Simulation summary

1. Rb₄Hf₄Ge₃O₁₆ (space group R3m, rhombohedral): r2SCANh (remark: without LO-TO splitting) maximum zone-center phonon frequency (no LO-TO splitting) 856 cm-1
2. potassium hexaboride (KB₆) (space group Pm3̄m, cubic): r2SCAN compression modulus 139 GPa
3. MgMnF₆ (space group P312, trigonal): WC volume per atom 11 Å³ per atom
4. YAl₂N₃ (space group Cmc2₁, orthorhombic), valence-band holes: HSE06 + SOC thermopower S with 1e+18 carriers/cm³ at 900 K 759 μV/K, thermopower S with 1e+19 carriers/cm³ at 900 K 561 μV/K, thermopower S with 1e+20 carriers/cm³ at 900 K 366 μV/K, thermopower S with 1e+21 carriers/cm³ at 900 K 193 μV/K
5. ZnTa2O6 (space group P42/mnm), O 1s core level: HSE06 binding energy relative to the valence band maximum 526.84 eV
6. lithium azide (LiN₃) (space group C2/m, monoclinic): RPBE volume per atom 12 Å³ per atom
7. YCu₂ScTe₄ (space group P2/m, monoclinic), temperature: 300 K: r2SCAN+rVV10 median mean free path of heat carriers 33 nm, median heat-carrier speed 1.8 km/s, thermal-conductivity-weighted median phonon lifetime 15 ps
8. Fe₃Rh₄In (space group Im3̄m, cubic), double counting: fixed, bands: r2scan, kelvin: 600: r2SCAN+DMFT at 600 K with a fixed double counting share of the density of states projected onto magnetic ions at the poorer gap edge in dynamical mean-field theory (0 if there is no gap or a wide band sets it) 0.00 %, mean persistent Fe moment (DMFT) 2.91 μ_B